DFT results

With PET-OMAD-S (machine-learned potential), we obtain for Y4AlGaSi4 in C2/m a volume of 20 Å3/atom. With r²SCAN, we obtain for tetragonal RhRu<sub>4</sub>V<sub>5</sub> in P4/mmm, tetragonal a Curie transition temperature of 545 K, a mean-field transition temperature T<sub>MF</sub> of 641 K, a Curie-Weiss temperature θ<sub>CW</sub> of 640 K and an energy width of the spin-wave spectrum of 671 meV. With r²SCAN, we obtain for Sc2Mn4Si3C3 in C2/c a density of states at the Fermi level of 0.32 per eV per atom. With r2SCAN and r2SCAN+rVV10, we obtain for AgGaP2S6 in C2 a static dielectric constant ε<sub>0</sub> of 12. With r²SCAN, we obtain for rhombohedral Zr<sub>7</sub>C<sub>3</sub>N<sub>4</sub> in R-3m, rhombohedral (-0.5% uniaxial deformation along [11-20]) a lattice parameter along the a axis of 3.286 Å, a c-axis length of 56.29 Å, a ρ of 6.937 g/cm^3, an avg. NN distance r<sub>NN</sub> of 2.294 Å, a shortest C nearest-neighbour distance of 2.285 Å and a longest C–neighbour distance in the first coordination sphere of 2.357 Å. With r2SCAN+rVV10, we obtain for triclinic C<sub>16</sub>H<sub>18</sub>N<sub>2</sub> in P-1, triclinic a zz component of the N electric-field-gradient tensor in its principal axis system of -10.5 ×10²¹ V/m², a (V<sub>xx</sub> − V<sub>yy</sub>)/V<sub>zz</sub> at the N site of 0.30, a magnitude of C<sub>Q</sub>(N) of 5.20 MHz and a highest N NQR frequency of 4.30 MHz. Calculations on monoclinic SnZn<sub>2</sub>As<sub>3</sub> in Cc, monoclinic with r²SCAN yield a calculated E<sub>g</sub> of 0.0 eV. With r²SCAN, we obtain for SrAu in Cmcm a 4d-projected local density of states at the Fermi level per eV per strontium atom of 0.73 and a 5d-projected local density of states at the Fermi level per eV per gold atom of 0.045. With r2SCAN+rVV10, we obtain for orthorhombic Na<sub>2</sub>K<sub>3</sub>SiP<sub>3</sub> in Cmce, orthorhombic a mean K Bader volume of 23.6 Å^3, a mean Na Bader volume of 9.6 Å^3, a mean Si Bader volume of 11.1 Å^3 and a mean P Bader volume of 42.1 Å^3. With r²SCAN, we obtain for tetragonal AuCuTa<sub>2</sub> in P4mm, tetragonal a reflectance (λ = 450 nm) of 57 %, a reflectance (λ = 550 nm) of 59 %, a reflectance (λ = 633 nm) of 59 % and a reflectance (λ = 650 nm) of 59 %. Calculations on a defect pair of substitutional O on the F site and a vacant Ca site in cubic CaF<sub>2</sub> with HSE (remark: the host may rearrange around O_F–v_Ca(-1); O_F–v_Ca can rearrange into a lower defect; the host may rearrange around O_F(+1)) yield an E<sub>bind</sub> (isolated defects minus complex) for (O<sub>F</sub>–Va<sub>Ca</sub>)<sup>-</sup> from O<sub>F</sub><sup>+</sup> + Va<sub>Ca</sub><sup>2-</sup> of 1.80 eV. Calculations on Lu4Zr3O12 in P-1 (at 600 K) with r²SCAN yield a 50% quantile of the κ<sub>L</sub>-weighted phonon frequency distribution of 53 cm⁻¹ and a 90% quantile of the κ<sub>L</sub>-weighted phonon frequency distribution of 190 cm⁻¹. With HSE, we obtain for Al2SnO5 in Cmcm a calculated lowest direct bandgap of 5.232 eV. Calculations on Nb3NiRu2 in Cmmm with r²SCAN yield an imaginary part of the interband dielectric function at 0.5 eV of 102, an imaginary part of the interband dielectric function at 0.75 eV of 71, an imaginary part of the interband dielectric function at 1 eV of 54, an imaginary part of the interband dielectric function at 1.25 eV of 43, an imaginary part of the interband dielectric function at 1.5 eV of 36 and an imaginary part of the interband dielectric function at 2 eV of 30. With r²SCAN, we obtain for a (210) slab of orthorhombic CrNbP in Pnma, orthorhombic (P termination above Nb) an isotropic surface stress f (tensile positive) of 1.1 N/m. With HSE06+D3, we obtain for zinc-blende CdSe in F-43m a calculated smallest valence-to-conduction band separation at the same k-point of 1.58 eV, a calculated band gap with SOC of 1.45 eV, a ρ of 5.73 g/cm^3 and a formation energy with respect to competing phases of -348 meV/atom. In the lab, it shows a band gap of 1.7 eV (zincblende, 300 K), a band gap of 1.7 eV (sphalerite, 300 K, direct) and a density of 5.655 g/cm³ (zincblende, 300 K).